Computed values

orthorhombic germanium telluride [Pnma, No. 62], gap: HSE06, wavelength: 589, thickness: 500
functional: an independent-particle absorption spectrum (r²SCAN+D4, shifted to HSE06's gap)
calculated energy of the absorption threshold above the fundamental gap: 0.64 eV
refractive index at a wavelength of 589 nm: 5.07
birefringence at 589 nm: 1.896
measured: GeTe (R3m): refractive index 6 (polycrystal, 298 K, zero-frequency limit, electronic part only)

orthorhombic Ca1 O3 [Aea2, No. 41]
functional: an independent-particle absorption spectrum (r²SCAN, shifted to HSE06's gap)
calculated energy of the absorption threshold above the fundamental gap: 0.46 eV
birefringence at 589 nm: 0.061
refractive index at a wavelength of 589 nm: 1.71